Computed values

tetragonal Co3Mo2Al in P4/mmm, no. 123 / r2SCAN meta-GGA / volume of the conventional unit cell: 73.02 Å³ / number of atoms in the cell: 6 / volume per atom: 12.17 Å³
monoclinic Ge5Si9 in C2, no. 5 / MACE-MPA-0 (machine-learned potential) / volume of the conventional unit cell: 597.6 Å³ / number of formula units Z: 2
tetragonal Ti3GaN in P4/mbm, no. 127 / r2SCAN meta-GGA / volume of the conventional unit cell: 136.6 Å³ / number of formula units Z: 2
Ca2Cu2HfS5 in C2/m / r2SCAN+rVV10 / volume of the conventional unit cell (20 atoms): 378.8 Å³ / volume per atom: 18.94 Å³